When Ca2GeS4 (Pnma) is measured, the density is 2.66 g/cm³ (orthorhombic, calculated from X-ray cell).
Q: What does DFT-r2SCAN give for Ca2GeS4 in Pnma?
A: The density is 2.62 g/cm³, the energy above competing phases is -30 meV/atom and the cohesive energy is 4.45 eV/atom.

Task: estimate the DFT-r2SCAN result for NiAs2O in P21/m.
Answer: density 5.01 g/cm³

Q: What does a learned potential give for melt-quenched amorphous GeSiS$_{3}$?
A: The density is 2.287 g/cm³, the number density is 34.97 atoms/nm³ and the mean coordination is 2.752.

Q: What does DFT-r2SCAN give for Mg$_{2}$Au$_{3}$TaO$_{6}$ in No. 12?
A: The density is 9.87 g/cm³, the energy above competing phases is 34 meV/atom and the cohesive energy is 5.14 eV/atom.

Q: What does DFT-r2SCAN give for Tm$_{2}$Ni$_{2}$Sn in No. 127?
A: The density is 10.18 g/cm³, the energy above competing phases is 18 meV/atom and the states at Fermi level is 0.54 per eV per atom.

Q: What does r²SCAN+rVV10 give for amorphous As39Se55S6 (remark: a learned potential made the glass)?
A: The density is 4.295 g/cm³, the Young's modulus is 15.107 GPa, the mean coordination is 2.403, the mean bond length is 2.412 Å and the formation energy is -0.039 eV/atom.

Task: estimate the DFT-r2SCAN result for Ag3SBr in Cmcm.
Answer: density 6.42 g/cm³

Q: What does DFT-r2SCAN give for MgZn$_{3}$S$_{4}$ in No. 148?
A: The density is 3.84 g/cm³, the energy above competing phases is 159 meV/atom and the cohesive energy is 3.24 eV/atom.